Calculated properties

YScPtAu (P4mm) / r2SCAN meta-GGA / CIELAB lightness L*: 71 / a* (CIELAB colour): 2 / b*: 23 / C* (CIELAB color): 23